* CaRh₂Zn₂B [P4/mmm, tetragonal]: DFT-HSE06 calculated band-gap energy 0.0 eV
* rock salt KF, +1.6% (111) biaxial strain: DFT-HSE06 calculated band-gap energy 8.0 eV [expt.: unstrained KF (Fm-3m): band gap 10.9 eV]
* MgTaGe [P4/nmm, tetragonal]: HISS calculated band-gap energy 0.0 eV
* LiSnBr3 [P21/m]: DFT-HSE06 calculated band-gap energy 3.3 eV
* Pd₄GeSe₈ [R3̄m, rhombohedral]: DFT-HSE06 calculated band-gap energy 0.0 eV
* Zr₆Al₂GaC₃ [C2/m, monoclinic], -3% equibiaxial strain in (001), other strain components zero: DFT-r2SCAN calculated band-gap energy 0.0 eV
* Pt₃SSe₂Te₃ [P3m1, trigonal]: N12 calculated band-gap energy 0.0 eV
* VCu [Pm-3m]: HSE12 calculated band-gap energy 0.0 eV
* Mg₃Zn₄O₇ [R3m, rhombohedral], +3% equibiaxial strain in (0001), other strain components zero: HISS calculated band-gap energy 3.7 eV
* CdPaPuO₆ [P4₂nm, tetragonal]: DFT-HSE06 calculated band-gap energy 3.0 eV
* KRhSe2 [R-3m], +2% uniaxial strain along [0001], other dimensions held: DFT-r2SCAN calculated band-gap energy 1.0 eV
* Mg2SiO4 [Fd-3m]: DFT-HSE06 calculated band-gap energy 7.0 eV [expt.: Mg2SiO4 (forsterite, Pnma): band gap 8.7 eV (300 K, normal-incidence specular reflectance)]